First-principles data

| crystal | symmetry | method | remark | result |
|---|---|---|---|---|
| monoclinic Sc5HfAs6 | C2/m, No. 12 | r²SCAN | - | interband part of Im ε(ω) at a photon energy of 0.5 eV 1.6; interband part of Im ε(ω) at a photon energy of 0.75 eV 4.3; interband part of Im ε(ω) at a photon energy of 1 eV 7.7; interband part of Im ε(ω) at a photon energy of 1.25 eV 9.6; interband part of Im ε(ω) at a photon energy of 1.5 eV 9.8; interband part of Im ε(ω) at a photon energy of 2 eV 12 |
| MgHfAu2Si2 | P-6m2 | r2SCAN-L | doubtful: it includes the strain energy of another functional's geometry | E_form -0.37 eV atom⁻¹ |